DFT results

BaAg3Ga (I4mm) by DFT (PBEsol) → volume 23 Å³ per atom
BaZrN2 (barium zirconium nitride) (No. 129), aluminum atom occupying a zirconium lattice site (Al_Zr) by r2SCAN with HSE06 band edges → zero phonon line (electron capture at charge 0) 1.36 eV, relaxation energy (electron capture at charge 0) 0.49 eV, mean phonon energy (electron capture at charge 0) 43 meV, lower bound on the Huang Rhys factor (electron capture at charge 0) 11.4, classical barrier to nonradiative capture (electron capture at charge 0) 0.39 eV, emission peak if radiative (electron capture at charge 0) 0.87 eV
PtGeSe4 (No. 12) by r2SCAN+rVV10 → layer electron affinity 4.75 eV, layer thickness between outermost nuclei 2.89 Å, layer spacing in the crystal 5.80 Å, shortest contact between layers 3.62 Å
SrGe/Ge(110) by r2SCAN meta-GGA → interface energy 0.48 J/m²
HfNb4S8 (hafnium niobium sulfide) (No. 194) by r2SCAN meta-GGA → r2SCAN gap without the coupling 0.06 eV
Sc4IrZnGa2 (R-3m) by r2SCAN meta-GGA → nearest neighbours (Sc–Ir) 2.77 Å, nearest neighbours (Sc–Ga) 2.81 Å, nearest neighbours (Sc–Zn) 2.89 Å
Pd6Ag5Bi (Cmmm) by r2SCAN meta-GGA → electrons per atom (filled shells, Bi 6p) 3.1, band centre from the Fermi level (filled shells, Bi 6p) -4.35 eV
C13H19N3O5 (No. 4) by r2SCAN+rVV10 → calculated least direct gap 3.47 eV
Ba2GeS4 (No. 11) by r2SCAN+rVV10 → calculated least direct gap 2.82 eV
P2S2Te (I4/mmm) by DFT (PBEsol) → formation energy 0.3 eV per atom
Hg2Cd2ZnSe5 (mercury cadmium zinc selenide) (No. 119), (0 0 1) facet, a half-occupied layer of Hg termination above Se and Hg, from the bulk band edges by HSE06 hybrid DFT → surface ionization energy 5.6 eV
Pm-3m HoHg(110)/I4/m CsAgO(110) interface by r2SCAN+rVV10 → shortest distance across 2.01 Å, interface dipole 2.44 eV
CaMgZnWO6 (No. 146) by r2SCAN+D3(BJ) → mean electronic relative permittivity 4.285, long-wavelength refractive index (mean over directions) 2.070, birefringence (extraordinary less ordinary index) 0.038
KBaSb (potassium barium antimonide) (No. 129) by r2SCAN0 → calculated band gap 2.2 eV
intermetallic Ru2PtGa3 (No. 65) by r2SCAN meta-GGA → shear modulus 93.9 GPa, Young's modulus 246 GPa, Poisson ratio 0.31, density 12.2 g/cm³, hydrostatic bulk modulus 218 GPa, universal anisotropy index 0.10
intermetallic Ni3Ag3Sn2 (No. 99), -1.2% isotropic strain within the (001) plane by DFT (PBEsol) → volume 15 Å³ per atom
intermetallic SrPtCuZn (No. 160), neutral strontium interstitial (Sr_i), 32-atom supercell by r2SCAN+SOC → density of states within about 0.4 eV of the Fermi level 0.374 states/eV per atom
Ca4AsSe2Cl (No. 139) by DFT-LDA (remark: doubtful) → hole mass (harmonic mean over directions) 0.460 m_e
CuInSiTe4 (No. 82) by r2SCAN and r2SCAN+rVV10 (remark: signs depend on the cell's orientation) → Pockels coefficient (r41) -5.14 pm/V, Pockels coefficient (r63) -4.51 pm/V, Pockels coefficient (r51) -2.28 pm/V, Pockels coefficient (r13) -2.19 pm/V
Ca3ScZr2As6 (C2/m) by r2SCAN meta-GGA → electrons per atom (filled shells, Sc 3d) 1.7, electrons per atom (filled shells, Zr 4d) 2.8, electrons per atom (filled shells, As 4s) 1.7, band centre from the Fermi level (filled shells, As 4s) -10.01 eV, electrons per atom (filled shells, As 4p) 4.3, band centre from the Fermi level (filled shells, As 4p) -1.89 eV
Pnma Ca2GeO4(010)/P6_3/mmc MgMoN2(0001) interface by r2SCAN+rVV10 → work of separation 2.13 J/m², shortest distance across 1.87 Å, interface dipole -1.86 eV
Sb2O3 (No. 227) by r2SCAN+rVV10 → electron effective mass 0.61 electron masses
YFeRuP2 (yttrium iron ruthenium phosphide) (No. 119) by r2SCAN meta-GGA → absorption of a small sphere in water (400 to 700 nm) 15 μm²/μm³, absorption of a small sphere in water (700 to 1350 nm) 6.4 μm²/μm³
Ba2BiTe4 (C2/m) by r2SCAN+rVV10 (remark: elastically unstable) → elastic constant (C11) 66.4 GPa, elastic constant (C12) 31.6 GPa, elastic constant (C13) 24.7 GPa, elastic constant (C22) 64.0 GPa, elastic constant (C23) 25.2 GPa, elastic constant (C33) 69.2 GPa